Computed values

* PtIrLaP$_2$ (P4/nmm): r²SCAN bulk modulus 168 GPa
* Ba$_3$SiTe$_5$ (Pnma): HSE calculated band gap 1.88 eV
* PbBaF$_4$ (P4/mmm): PET-MAD-S 1.6 (machine-learned potential) formation energy -3.40 eV per atom
* NaZnAs (P63mc): HSE (remark: doubtful: it includes the strain energy of another functional's geometry) formation energy -0.45 eV per atom
* Na4FeOsW2O12 (P-1): r2SCAN+U bulk modulus 139 GPa
* CrB-type zirconium monosilicide, valence-band holes: r2SCAN + SOC (remark: The undoped crystal's own electrons and holes change the coefficient by 10 μV/K or more up to 10²¹ per cm³ at 300 K, up to 10²¹ at 600 K and up to 10²¹ at 900 K, and the second set's often at heavier doping and lower temperature too. Those values, of which some even have their sign reversed, hang on the overlap, and on giving electrons and holes the same relaxation time. HSE06 gives these bands no gap) Seebeck coefficient at 600 K (doping 1e+18 per cm³) -23 μV/K, Seebeck coefficient at 600 K (doping 1e+19 per cm³) -23 μV/K, Seebeck coefficient at 600 K (doping 1e+20 per cm³) -23 μV/K, Seebeck coefficient at 600 K (doping 1e+21 per cm³) -23 μV/K
* Bi12SiO20 (I23), N on O's site, site 8c at 0.2 0.2 0.2: r2SCAN with HSE06 band edges (remark: further charges may be stable) zero phonon line (electron capture at charge 0) 2.63 eV, relaxation energy (electron capture at charge 0) 0.98 eV, mean phonon energy (electron capture at charge 0) 33 meV, lower bound on the Huang Rhys factor (electron capture at charge 0) 29.7, classical barrier to nonradiative capture (electron capture at charge 0) 0.69 eV, emission peak if radiative (electron capture at charge 0) 1.65 eV
* tin selenide (I4/m), copper on the tin site (CuSn), 1/12 substitution: DFT-LDA (remark: doubtful: it includes the strain energy of another functional's geometry) substitution energy 1.09 eV
* RbSb$_2$Se$_4$ (P$\bar{1}$): r²SCAN net magnetic moment 0.00 μB per atom
* InScO$_3$ (R$\bar{3}$): r²SCAN gap slope with pressure 35.6 meV/GPa, calculated gap slope with log volume -6.44 eV, calculated least direct gap slope with log volume -6.82 eV, hydrostatic bulk modulus 181 GPa
* MoVB$_2$ (Amm2), spin-orbit: if heavy: isotropic Eliashberg theory in r2SCAN superconducting temperature by isotropic Eliashberg theory in r2SCAN, with any correction for spin-orbit coupling 1.2 K
* In$_4$CuBiSe$_8$ (R3m): r2SCAN+rVV10 mean Bader basin volume (Bi) 22.5 Å³, mean Bader basin volume (Cu) 16.7 Å³, mean Bader basin volume (In) 18.1 Å³, mean Bader basin volume (Se) 31.6 Å³
* NbSr$_2$N$_3$ (C2/c): HSE calculated band gap 3.36 eV
* Ba3InGaSn2 (Imm2), (001) surface, ending in Ba over Sn and In: r²SCAN work function 1.81 eV
* SnAu$_2$Mg$_3$ (P4/mmm), (100) facet, top layer a half-occupied layer of Au$_2$Sn, then 3 Mg: r²SCAN tensile surface stress averaged over directions 0.9 N/m
* TaMnRh6 (P4/mmm): r²SCAN bulk modulus 250 GPa
* CdIrGd$_4$ (F$\bar{4}$3m): r²SCAN net spin moment (with spin-orbit coupling) 3.70 μB per formula unit
* Sr$_2$SI$_2$ (C2/m): AFQMC cohesive energy 3.975 eV/atom
* Mn$_4$P$_3$ (C2/m): r²SCAN resistivity times mean free path along worst axis 41.8 ×10⁻¹⁶ Ω m²
* BeZn$_4$S$_5$ (I$\bar{4}$m2), manganese on the zinc site (MnZn), Wyck. 4e, frac. coords 0 0 0.2, defect's lowest-energy growth limit: r2SCAN with HSE06 band edges (remark: further charges may be stable) formation energy with Fermi level at valence band top (charge -1) 4.08 eV
* YScB$_2$O$_6$ (R$\bar{3}$): r2SCAN+rVV10 largest acousto-optic figure of merit for longitudinal sound 0.47 10⁻¹⁵ s³/kg, largest Brillouin figure n⁷p²/ρv 43.8 10⁻⁹ m² s/kg, change of the mean refractive index with pressure 0.90 10⁻³ per GPa, largest stress-optic coefficient 5.98 per TPa
* Sn$_2$AgAuCo (P3m1), spins antiparallel between neighbouring (10$\bar{1}$0) planes: GGA-PBEsol density of states within about 0.4 eV of the Fermi level 0.450 states/eV per atom, largest spin moment on one atom 0.002 μB, energy relative to the ferromagnetic start 0.39 meV per Co atom
* IGZO (P2/m), nitrogen–hydrogen complex ($\mathrm{N_{O}}$–$\mathrm{H_{i}}$), ordered alloy: HSE metastable transition level above valence band (+4/+3) 0.59 eV, metastable transition level below conduction band (+4/+3) 2.39 eV, metastable transition level above valence band (+3/+2) 0.91 eV, metastable transition level below conduction band (+3/+2) 2.08 eV, metastable transition level above valence band (+2/+1) 0.40 eV, metastable transition level below conduction band (+2/+1) 2.58 eV
* La$_{0.5}$Bi$_{0.5}$Al$_{0.5}$Sc$_{0.5}$O$_3$/BiScO$_3$ interface, pseudomorphic on BiScO$_3$(001): a dielectric-dependent hybrid + SOC (remark: this method failed a lab check: barrier for electrons) electron barrier from the first layer into the second -0.090 eV
* RbAlN$_4$H$_8$ (P4/n): r2SCAN+rVV10 rms displacement at 298 K (H, c) 0.191 Å, rms displacement at 298 K (H, perpendicular to c) 0.203 Å
* cesium zirconate (Cmcm), valence-band holes: r2SCAN + SOC Seebeck coefficient at 600 K (doping 1e+18 per cm³) 838 μV/K, Seebeck coefficient at 600 K (doping 1e+19 per cm³) 640 μV/K, Seebeck coefficient at 600 K (doping 1e+20 per cm³) 442 μV/K, Seebeck coefficient at 600 K (doping 1e+21 per cm³) 246 μV/K
* Al$_3$CuY$_2$ (P3m1), nickel on the copper site (NiCu), 1/4 substitution: r2SCAN+rVV10 density of states within about 0.4 eV of the Fermi level 0.519 states/eV per atom
* Mo$_2$WS$_2$Se$_4$ (Cm), ε_[010] = -1.2%, uniaxial: HISS+SOC calculated band gap 1.51 eV
* Ag$_2$Mg$_9$La (I4$_1$/amd): r²SCAN formation energy -0.15 eV per atom
* Nb$_2$Si (Pnma): r²SCAN states at the Fermi level 0.35 per eV per atom
* Zr$_4$ZnN$_3$ (P6$_3$/mmc): G0W0@r2SCAN lifetime of electrons at 2 eV by G0W0 6.9 fs, inelastic mean free path of electrons at 2 eV by G0W0 3.2 nm, inelastic mean free path of electrons at 5 eV by G0W0 0.6 nm, lifetime of holes at 2 eV by G0W0 3.7 fs, inelastic mean free path of holes at 2 eV by G0W0 1.8 nm
* Ga$_2$In$_2$Pt$_4$Ba$_3$ (P$\bar{3}$m1): r²SCAN field gradient Vzz (In) 5.22 ×10²¹ V/m², field gradient's asymmetry (In) 0.00, quadrupole coupling size (In) 97.4 MHz, highest NQR line (In) 16.2 MHz, field gradient Vzz (Ga) 13.1 ×10²¹ V/m², field gradient's asymmetry (Ga) 0.00